Computed values

Lu on top of SiGe(100)
functional: r²SCAN
interface energy E_int: -2.91 J/m2

VSi2 on top of InGaAs2(001)
functional: r²SCAN
interface energy E_int: 1.49 J/m2

Ag on Ge(111)
functional: r²SCAN
interface energy E_int: 0.603 J/m2

Ni3B on top of Ga2AsP(001)
functional: r²SCAN
interface energy E_int: 1.11 J/m2

Cd on top of SiGe(110)
functional: r²SCAN
interface energy E_int: 0.732 J/m2

Nb on top of Cd2SeTe(001)
functional: r²SCAN
interface energy E_int: 0.19 J/m2

Sc on top of CdSe(0001)
functional: r²SCAN
interface energy E_int: -2.23 J/m2

TiCu2Al on In2AsP(110)
functional: r²SCAN
interface energy E_int: 0.73 J/m2